Calculated properties

Crystal, Space group, Functional, Total magnetic moment per atom [μB per atom]
CaCu(AsO4)(OH), #19, r2SCAN+U, 0.00
Mg4TeSe3, #121, r2SCAN+rVV10, 0.00
MgTiTaCuAl4, Pmm2, r2SCAN meta-GGA, 0.00
Ti3Cu3Sb4, #156, r2SCAN+rVV10, 0.00